Simulation summary

hybrid DFT (HSE06) gives a sulfur-for-oxygen substitution (2-fold site) in CaIn₂As₂O₇ (R32, rhombohedral) (14.3% S substitution) a lattice constant a of 5.405 angstrom, a unit-cell edge length c of 27.68 angstrom, an average distance from the dopant site to its 2 nearest neighbors of 2.358 angstrom and a relative change in volume per atom of 9.705 %.
r²SCAN with HSE06's shift gives amorphous Ge₀.₄₉Se₀.₃₇Sb₀.₁₄ (remark: a learned potential made the glass) a refractive index (1550 nm) of 4.160.
r²SCAN+U predicts that Sr₆Ni₅O₁₅ (R32, rhombohedral) (at 600 kelvin) has a lattice thermal conductivity along the a axis of 1.1 W/m·K, a κ_L along b of 1.1 W/m·K and a c-axis lattice thermal conductivity of 2.1 W/m·K.
DFT (r2SCAN) predicts that the C 1s photoelectron line of Sn₂O(CO₃) (P2₁2₁2₁, orthorhombic) (reference: graphite, in space group 194) has a BE relative to the VBM of 288.02 eV, a core-level binding energy shift of 3.62 eV, an initial-state core-level shift of 2.46 eV and a screening contribution to ΔE_B of 1.16 eV.
hybrid DFT (HSE06) gives Rb₅AgO₂Te (P4/mmm, tetragonal) an atomic volume of 34.5 Å3/atom.
hybrid DFT (HSE06) predicts that PdS₂O₇ (I4/m, tetragonal) has a theoretical lowest direct bandgap of 2.38 eV and a theoretical band gap with SOC of 2.39 eV.
DFT (r2SCAN) gives YMgCuZn (F-43m) an yttrium 4d occupation number per atom of 3.0, a centre of gravity of the occupied Y 4d states with respect to the Fermi energy of -1.74 eV, a copper 3d occupation number per atom of 9.8, a centre of gravity of the occupied Cu 3d states with respect to the Fermi energy of -2.82 eV, a zinc 3d occupation number per atom of 9.9 and a centre of gravity of the occupied Zn 3d states with respect to the Fermi energy of -7.28 eV.
DFT (r2SCAN) gives the Ta 4f photoelectron line of Ba₂TaN₃ (C2/c, monoclinic) (reference: tantalum, in space group 229) a BE relative to the VBM of 22.08 eV, a core-level binding energy shift of 0.48 eV, an initial-state core-level shift of -0.92 eV and a screening contribution to ΔE_B of 1.39 eV.
hybrid DFT (HSE06) predicts that FeO2 (I-42d) has a theoretical lowest direct bandgap of 1.72 eV.
r²SCAN+rVV10 gives MgAsSe₃ (R-3, rhombohedral) an absolute value of the nuclear quadrupole coupling constant of arsenic of 1.85 MHz, a frequency of the uppermost As NQR line of 0.926 MHz, an electric field gradient V_zz at Se of 50.7 ×10²¹ V/m² and a Se quadrupolar asymmetry parameter η_Q of 0.06.
HSEsol+SOC gives the (10-10) facet of ScZrIn (P6₃/mmc, hexagonal) (film 13.0 angstroms in thickness) (remark: doubtful: it includes the strain energy of another functional's geometry) a γ_surf of 1.59 J/m².
DFT (r2SCAN) gives Ba2In2Ga (C2/m) an elastic tensor component C11 of 54.1 GPa, an elastic tensor component C12 of 15.8 GPa, an elastic tensor component C13 of 18.9 GPa, an elastic tensor component C22 of 57.6 GPa, an elastic tensor component C23 of 17.2 GPa and an elastic tensor component C33 of 55.5 GPa.